Computed values

r2SCAN predicts that Sr2CrMn2P3 (space group P3m1) has a unit-cell volume (8 atoms) of 177.4 Å³ and a volume per atom of 22.18 Å³.
r2SCAN gives Pd5Sn (space group Cmmm) a cell volume of 187.4 Å³ and a number of formula units Z of 2.
r2SCAN predicts that Sr2PtH5 (space group Cmmm) has a unit-cell volume (Z = 4) of 436.8 Å³.
r2SCAN gives MgZn3Al2 (space group C2/c) a cell volume V of 385.9 Å³ and a number of formula units Z of 4.
r²SCAN-L gives CrMoPt6 (space group P-6m2) a cell volume of 123.2 Å³, a number of atoms in the cell of 8 and a volume per atom of 15.40 Å³.
PET-MAD-S 1.6 (machine-learned potential) predicts that AgHg2InSe4 (space group I-42m) has a cell volume of 461.7 Å³ and a number of formula units Z of 2.
r2SCAN gives monazite-(Nd) (NdPO4) a cell volume V of 294.7 Å³, a number of formula units Z of 4 and a volume per atom of 12.28 Å³.
PBEsol predicts that TaNbMo3 (space group Cm) has a volume of the unit cell (Z = 2) of 161.3 Å³.
r²SCAN+U gives M2-phase VO2 a cell volume of 237.1 Å³ and a number of atoms in the cell of 24.
PBEsol predicts that Mn8CN (space group Fm-3m) (remark: doubtful) has a cell volume V (Z = 4) of 407.1 Å³.
PET-OMAD-S (machine-learned potential) gives ZrNbCN (space group P4/mmm) a cell volume (4 atoms) of 45.76 Å³.
PET-OMat-S (machine-learned potential) predicts that GaAlP2 (space group P3m1) has a cell volume of 83.58 Å³ and a number of formula units Z of 1.
r2SCAN predicts that Ca6MgAl2 (space group Immm) has a volume of the conventional unit cell (Z = 4) of 1220 Å³.
MACE-MPA-0 (machine-learned potential) predicts that BiAlO3 (space group R32) has a cell volume (hexagonal axes) of 374.7 Å³ and a number of formula units Z of 6.
optB88-vdW gives Sb2Te2ClI (space group P3m1) a unit cell volume of 208.8 Å³ and a number of atoms in the cell of 6.
r2SCAN predicts that Mo3C2 (space group Cmcm) has a unit-cell volume of 226.4 Å³ and a number of atoms in the cell of 20.